* Zn₆Pd₅Ni [Cmmm, No. 65]: r2SCAN permittivity at 633 nm (ε1) -7.3, permittivity at 633 nm (ε2) 12